DFT results

In displaced from its lattice site in InSb at +1% strain
functional: VASP (LDA)
displacement threshold: 5.98 eV
barrier against return: 0.465 eV
pair's relaxation volume: -16.7 Å³